Simulation summary

rhombohedral SrCN2(01-12)/cubic Ge(110) heterojunction by r²SCAN+rVV10 with HSE06 band edges => VBO (SrCN2 − Ge) -3.29 eV, CBO (SrCN2 − Ge) 0.442 eV
Sc4AgZn2Ga (R-3m, no. 166) by r2SCAN => electric field gradient Vzz at Ag 0.12 ×10²¹ V/m², electric field gradient asymmetry η at the silver nucleus 0.00, electric field gradient Vzz at Zn 0.29 ×10²¹ V/m², electric field gradient asymmetry η at the zinc nucleus 0.00, magnitude of the Zn quadrupole coupling constant 0.854 MHz, highest ν_NQR(Zn) 0.256 MHz
Ag2CdSnSTe3 (Cm), -2% uniaxial strain along [010] by r2SCAN => lowest zone-center optical phonon frequency (negative if imaginary) 27.54 1/cm
PdPtB (Pmn21), 1 + 1 superlattice by MACE-MPA-0 (machine-learned potential) (remark: doubtful: it relaxed to a cell whose proportions differ from the given one's by over 8%) => θD from the mean sound velocity 247.1 K
MnNi3Ge2 (P6_3/mmc, no. 194) by r2SCAN => absorption cross section per particle volume (C_abs/V) for a small sphere immersed in water, 400 to 700 nm 17 μm²/μm³, absorption cross section per particle volume (C_abs/V) for a small sphere immersed in water, 700 to 1350 nm 5.1 μm²/μm³
Heusler Rh2MnGe (211) (Fm-3m, no. 225) by r2SCAN => E_vac − EF 4.22 eV
tellurium disulfide (R-3m, no. 166), +3.6% uniaxial strain along [11-20] by r²SCAN-L (remark: doubtful: the gap is so narrow that the bands may be crossed or inverted) => computed VBM–CBM gap 0.09 eV
vertical antimonene/ZrNCl heterostructure of monolayers by HSE06 with r²SCAN's spin-orbit shift => computed Eg(ZrNCl) 2.88 eV, computed Eg(antimonene) 1.47 eV
Hf2RhCu (P4/mmm, no. 123) by r2SCAN => unscreened free-carrier plasma energy ħω_p 5.14 eV, lowest unscreened intraband plasma energy over electric-field directions 4.67 eV, lowest plasmon energy 13.07 eV, plasmonic quality factor −ε1/ε2 at 633 nm 0.46, solar energy absorption of an opaque layer 40 %, luminous transmittance of a 10 nm thick film 37 %
ZrSi2-type HfGe2(001)/SiO2(100) [I-42d] interface by r²SCAN+rVV10 => minimum interfacial distance 1.88 angstrom
Li3Cu2FeO6 (C2/m, no. 12) by r²SCAN+U => electron effective mass along b 1.6 m0, effective mass mn* for electrons 24° away from [101] 3.3 m0, effective mass mn* for electrons 18° away from [10−1] 36 m0
Hf4CN (I4_1md, no. 109) by r2SCAN => elastic constant C11 366 GPa, elastic constant C12 102 GPa, elastic constant C13 105 GPa, elastic constant C33 393 GPa, elastic constant C44 130 GPa, elastic constant C66 45.7 GPa